First-principles data

According to PBEsol, Bi1 I6 In1 Rb2 (R3) has a formation enthalpy of -1.06 eV per atom.
According to r2SCAN, Cu1 Mg1 Zn3 (Cm) has a formation enthalpy of -0.13 eV per atom.
According to r2SCAN, Au3 Cu4 Zn4 (Immm) has a formation enthalpy of -0.08 eV per atom.
According to optB88-vdW, O1 Sn1 Zn3 (Pm-3m) has a formation enthalpy of -0.22 eV per atom.
At the r²SCAN+rVV10 level, GaAlN2 (P3m1) shows a formation enthalpy of -1.19 eV per atom.
According to r2SCAN, Au4In2Ge (P-1) has a formation enthalpy of -0.10 eV per atom.
According to r2SCAN, F3 O1 V1 (P41) has a formation enthalpy of -2.86 eV per atom.
According to r2SCAN, Mo2AlC MAX phase (P63/mmc) has a formation enthalpy of -0.17 eV per atom.
At the r²SCAN+rVV10 level, CaIn2O4 (Fd-3m) shows a formation enthalpy of -2.30 eV per atom.
At the r²SCAN+rVV10 level, RbAgPaSe3 (Cmcm) shows a formation enthalpy of -1.33 eV per atom.
At the r²SCAN+U level, monoclinic Fe2(SO4)3 shows a formation enthalpy of -1.60 eV per atom. As measured, it has a formation enthalpy of -2585.2 kJ/mol, or -1.5761 eV/atom (monoclinic, 298.15 K, acid solution calorimetry).
At the r²SCAN+rVV10 level, Ga2SnGeS6 (Fdd2) shows a formation enthalpy of -0.59 eV per atom.
At the PBEsol level, Ag2 Hg1 S1 Se3 Si1 (Cm) shows a formation enthalpy of -0.26 eV per atom.
At the r²SCAN+SOC level, Cl3 F1 Pd1 (Cm) shows a formation enthalpy of -0.63 eV per atom.
At the r2SCAN level, In2 N4 U1 (Fd-3m) shows a formation enthalpy of -0.26 eV per atom.
At the r²SCAN+rVV10 level, Ba4 Bi1 O1 Sb1 (Cmcm) shows a formation enthalpy of -1.77 eV per atom.
At the r2SCAN level, SrAl4S7 (Pmn21) shows a formation enthalpy of -1.47 eV per atom.
According to r²SCAN+U, PuV3O9 (C2/c) has a formation enthalpy of -2.61 eV per atom.
At the r2SCAN level, Y2Mn4Zn3C3 (C2/c) shows a formation enthalpy of -0.28 eV per atom.
According to PBEsol, Al1 Ti3 Zn2 (P4/mmm) has a formation enthalpy of -0.29 eV per atom.
According to r2SCAN, Se1 Zn1 (R3m) has a formation enthalpy of -0.85 eV per atom. As measured, Se1 Zn1 (F-43m) has a formation enthalpy of -163.2 kJ/mol (298 K).
At the r2SCAN level, Br1 Cl1 F2 Sr2 (P4mm) shows a formation enthalpy of -3.49 eV per atom.
According to r²SCAN+U, Br8 Ca1 Na2 Np1 (P2/m) has a formation enthalpy of -1.83 eV per atom.
According to LDA, Ni1 Si2 Zr1 (P4mm) has a formation enthalpy of -0.61 eV per atom.